Pd₃Pb₃Bi₄ (space group Cmcm, No. 63) was studied in r2SCAN meta-GGA, where its volume equals 27 Å³ per atom.

Sr₂ScNbO₆ (space group I4/m, No. 87) was studied in MACE-MPA-0 (machine-learned potential) (remark: without LO-TO splitting), where its highest zone-center phonon equals 769 cm⁻¹.

Within HSE06 + SOC, Bi2Te3 (space group Fmm2) is found to have a undoped Seebeck coefficient (300 K) of -159 μV/K, a undoped Seebeck coefficient (600 K) of -84 μV/K and a undoped Seebeck coefficient (900 K) of -57 μV/K.

TiNb₅Sb₂ (space group P-4m2, No. 115) was studied in r2SCAN meta-GGA, where its interband ε2 (0.5 eV) equals 78, its interband ε2 (0.75 eV) equals 52, its interband ε2 (1 eV) equals 40, its interband ε2 (1.25 eV) equals 38, its interband ε2 (1.5 eV) equals 37 and its interband ε2 (2 eV) equals 27.

Y₂IrNi₃ (space group R-3m, No. 166) was studied in r2SCAN meta-GGA (remark: doubtful), where its Drude plasma energy (mean over directions) equals 3.646 eV, its Drude plasma energy (in the basal plane) equals 3.643 eV and its Drude plasma energy (along c) equals 3.651 eV.

Within r2SCAN meta-GGA, Nb₂Te₃ (space group P2₁/m, No. 11) is found to have a volume of 25 Å³ per atom.

MoSi2-type Ti₂Pd was studied in r2SCAN meta-GGA (remark: metallic, and in good metals electrons carry most of the heat), where its electronic thermal conductivity by Wiedemann Franz at 300 K equals 47 W/(m K), its bulk over shear modulus equals 2.33, its longitudinal sound speed equals 5.84 km/s, its transverse sound speed equals 3.05 km/s, its mean sound speed equals 3.41 km/s, its Debye temperature equals 404 K and its minimum lattice thermal conductivity equals 1.0 W/(m K).

Within r2SCAN+rVV10, Na₃CeSb₂Te₆ (space group C2/m, No. 12) is found to have an electrons per atom (filled shells, Te 5s) of 1.8, a band centre from the valence band top (filled shells, Te 5s) of -10.91 eV, an electrons per atom (filled shells, Te 5p) of 4.7 and a band centre from the valence band top (filled shells, Te 5p) of -2.32 eV.

Within BEEF-vdW, La3Zn2Si (space group Cmmm) is found to have a density of states within about 0.2 eV of the Fermi level of 0.912 states/eV per atom.

BaCuSb (space group P63/mmc) was studied in revPBE0, where its computed band gap equals 1.1 eV.

Co2Sc2Se5 (space group C2/m) was studied in r2SCAN+rVV10, where its largest atomic moment equals 2.36 μB, its magnetisation equals 0.00 T and its lead of parallel spins over the best other order equals -144 meV per magnetic atom.

Within r2SCAN+rVV10, Tl₂HgSiS₄ (space group I-42m, No. 121) is found to have a field gradient Vzz (Tl) of -9.84 ×10²¹ V/m², a field gradient Vzz (Si) of -0.45 ×10²¹ V/m², a field gradient's asymmetry (Si) of 0.00, a field gradient Vzz (S) of 8.38 ×10²¹ V/m² and a field gradient's asymmetry (S) of 0.96.